DFT results

## Al1 Bi1 C2 Zr4 in P-6m2, #187
r²SCAN results
absorption of a small sphere in water (400 to 700 nm): 17 μm²/μm³
absorption of a small sphere in water (700 to 1350 nm): 5.8 μm²/μm³

## Ag1 Al1 Ga1 in P3m1, #156
r²SCAN results
absorption of a small sphere in water (400 to 700 nm): 6.1 μm²/μm³
absorption of a small sphere in water (700 to 1350 nm): 1.9 μm²/μm³

## H1 Pu3 Sn1 in Pm-3m, #221
r²SCAN results
absorption of a small sphere in water (400 to 700 nm): 15 μm²/μm³
absorption of a small sphere in water (700 to 1350 nm): 4.0 μm²/μm³

## Bi1 In2 Sn1 in Pmmn, #59
r2SCAN+rVV10 results
absorption of a small sphere in water (400 to 700 nm): 6.2 μm²/μm³
absorption of a small sphere in water (700 to 1350 nm): 1.9 μm²/μm³

## Co1 Pt6 Zn1 in P4/mmm, #123
r²SCAN results
absorption of a small sphere in water (400 to 700 nm): 12 μm²/μm³
absorption of a small sphere in water (700 to 1350 nm): 2.9 μm²/μm³

## Al1 Mg3 in I4/mmm, #139
r²SCAN results
absorption of a small sphere in water (400 to 700 nm): 5.2 μm²/μm³
absorption of a small sphere in water (700 to 1350 nm): 1.3 μm²/μm³

## As5 La1 Y4 in C2/m, #12
r2SCAN+rVV10 results
absorption of a small sphere in water (400 to 700 nm): 11 μm²/μm³
absorption of a small sphere in water (700 to 1350 nm): 4.2 μm²/μm³

## Ba4 I2 Se1 Te1 in P2/m, #10
r2SCAN+rVV10 results
absorption of a small sphere in water (400 to 700 nm): 4.7 μm²/μm³
absorption of a small sphere in water (700 to 1350 nm): 37 μm²/μm³

## Eu1 Fe2 Si2 in I4/mmm, #139
r²SCAN results
absorption of a small sphere in water (400 to 700 nm): 17 μm²/μm³
absorption of a small sphere in water (700 to 1350 nm): 5.9 μm²/μm³

## Cu2 Ir1 in P-3m1, #164
r²SCAN results
absorption of a small sphere in water (400 to 700 nm): 14 μm²/μm³
absorption of a small sphere in water (700 to 1350 nm): 4.0 μm²/μm³

## Ca1 La2 Ru1 in C2/m, #12
r²SCAN results
absorption of a small sphere in water (400 to 700 nm): 17 μm²/μm³
absorption of a small sphere in water (700 to 1350 nm): 6.2 μm²/μm³

## B6 Ca3 Rh8 in Fmmm, #69
r²SCAN results
absorption of a small sphere in water (400 to 700 nm): 17 μm²/μm³
absorption of a small sphere in water (700 to 1350 nm): 5.8 μm²/μm³

## Ga1 Sb1 Te2 in R-3m, #166
r2SCAN+rVV10 results
absorption of a small sphere in water (400 to 700 nm): 7.5 μm²/μm³
absorption of a small sphere in water (700 to 1350 nm): 1.5 μm²/μm³

## Hf1 Rh2 Ti1 in P4/mmm, #123
r²SCAN results
absorption of a small sphere in water (400 to 700 nm): 13 μm²/μm³
absorption of a small sphere in water (700 to 1350 nm): 4.8 μm²/μm³

## Al1 Fe4 Ti5 in P4/mmm, #123
r²SCAN results
absorption of a small sphere in water (400 to 700 nm): 11 μm²/μm³
absorption of a small sphere in water (700 to 1350 nm): 4.8 μm²/μm³

## Bi1 Hf1 Zr1 in I4mm, #107
r²SCAN results
absorption of a small sphere in water (400 to 700 nm): 9.5 μm²/μm³
absorption of a small sphere in water (700 to 1350 nm): 3.6 μm²/μm³

## Pd7 Sb2 Sn1 in I4/mmm, #139
r²SCAN results
absorption of a small sphere in water (400 to 700 nm): 21 μm²/μm³
absorption of a small sphere in water (700 to 1350 nm): 4.3 μm²/μm³

## In3 O6 Sn1 in R-3, #148
r²SCAN results
absorption of a small sphere in water (400 to 700 nm): 2.0 μm²/μm³
absorption of a small sphere in water (700 to 1350 nm): 42 μm²/μm³

## La2 Pd6 Si1 in Immm, #71
r²SCAN results
absorption of a small sphere in water (400 to 700 nm): 16 μm²/μm³
absorption of a small sphere in water (700 to 1350 nm): 5.7 μm²/μm³

## C1 Ir1 Y2 Zn1 in P4/mmm, #123
r²SCAN results
absorption of a small sphere in water (400 to 700 nm): 16 μm²/μm³
absorption of a small sphere in water (700 to 1350 nm): 7.6 μm²/μm³

## Au1 Bi1 Pd5 in P4/mmm, #123
r²SCAN results
absorption of a small sphere in water (400 to 700 nm): 18 μm²/μm³
absorption of a small sphere in water (700 to 1350 nm): 4.7 μm²/μm³

## Al9 Ca1 Rh2 in I4₁/amd, #141
r²SCAN results
absorption of a small sphere in water (400 to 700 nm): 12 μm²/μm³
absorption of a small sphere in water (700 to 1350 nm): 4.1 μm²/μm³

## CaLaPd6 in P-6m2
r²SCAN results
absorption of a small sphere in water (400 to 700 nm): 15 μm²/μm³
absorption of a small sphere in water (700 to 1350 nm): 7.3 μm²/μm³

## Ga6 La2 Ru1 in Fm-3m, #225
r²SCAN results
absorption of a small sphere in water (400 to 700 nm): 12 μm²/μm³
absorption of a small sphere in water (700 to 1350 nm): 5.8 μm²/μm³

## Al1 Rh1 Ru1 Ta1 in F-43m, #216
r²SCAN results
absorption of a small sphere in water (400 to 700 nm): 6.5 μm²/μm³
absorption of a small sphere in water (700 to 1350 nm): 5.2 μm²/μm³

## Ba3 Ga3 Zn8 in C2/m, #12
r²SCAN results
absorption of a small sphere in water (400 to 700 nm): 15 μm²/μm³
absorption of a small sphere in water (700 to 1350 nm): 5.1 μm²/μm³

## Co1 In1 Zn1 in Pmmm, #47
r²SCAN results
absorption of a small sphere in water (400 to 700 nm): 17 μm²/μm³
absorption of a small sphere in water (700 to 1350 nm): 3.4 μm²/μm³

## Cu2 Mg1 P2 in P-3m1, #164
r²SCAN results
absorption of a small sphere in water (400 to 700 nm): 33 μm²/μm³
absorption of a small sphere in water (700 to 1350 nm): 7.1 μm²/μm³

## Al1 Mo1 W2 in Ama2, #40
r²SCAN results
absorption of a small sphere in water (400 to 700 nm): 9.1 μm²/μm³
absorption of a small sphere in water (700 to 1350 nm): 3.6 μm²/μm³

## P1 Sc5 Te4 in R-3m, #166
r²SCAN results
absorption of a small sphere in water (400 to 700 nm): 13 μm²/μm³
absorption of a small sphere in water (700 to 1350 nm): 19 μm²/μm³

## N5 O1 Zr6 in C2/m, #12
r²SCAN results
absorption of a small sphere in water (400 to 700 nm): 42 μm²/μm³
absorption of a small sphere in water (700 to 1350 nm): 1.6 μm²/μm³

## Sc6 Se5 in C2/m, #12
r²SCAN results
absorption of a small sphere in water (400 to 700 nm): 42 μm²/μm³
absorption of a small sphere in water (700 to 1350 nm): 6.3 μm²/μm³